Within MACE-MPA-0 (machine-learned potential), rhombohedral MnFe2Co intermetallic (R-3m, No. 166) is found to have a volume of 11.2 Å³/atom.
Within GW (G₀W₀@r²SCAN), GaAl2As3 (I-4m2) is found to have a calculated band gap of 2.02 eV.
Sc2AlN (P63/mmc) (spin-orbit: if heavy) was studied in r2SCAN, where its phonon-limited resistivity at 300 K along the best direction in r2SCAN, with any correction for spin-orbit coupling equals 26.65 μΩ cm, its ratio of the highest to the lowest resistivity by direction in r2SCAN, with any correction for spin-orbit coupling equals 3.80, its phonon-limited resistivity at 77 K by Ziman's formula in r2SCAN, with any correction for spin-orbit coupling equals 5.51 μΩ cm, its rise of the phonon-limited resistivity with temperature at 300 K in r2SCAN, with any correction for spin-orbit coupling equals 0.375 % per K, its Drude lifetime of the electrons at 300 K in r2SCAN, with any correction for spin-orbit coupling equals 7.8 fs and its plasma energy in r2SCAN, with any correction for spin-orbit coupling equals 4.22 eV.
Within r2SCAN, tetragonal Ca2FeAlPO3 (P4/nmm, No. 129) is found to have a states at the Fermi level of 0.014 per eV per atom.
Within r2SCAN, amorphous Fe52B27Co21 (remark: a learned potential made the glass) is found to have a density of 7.454 g/cm³, a mean coordination of 11.975, a mean bond length of 2.413 Å and a formation energy of -0.023 eV/atom.
Within r²SCAN+rVV10, CsNaGa2I8 (R-3) is found to have a volume of 40.8 Å³/atom.
Within r²SCAN+U+rVV10, Tl2Cu3(AsF6)F6 (R-3m) is found to have a nearest neighbours (As–F) of 1.74 Å, a nearest neighbours (Cu–F) of 1.94 Å and a nearest neighbours (Tl–F) of 2.65 Å.
Within r2SCAN, trigonal Fe7Mn3 intermetallic (P3m1, No. 156) is found to have a calculated band gap of 0.00 eV.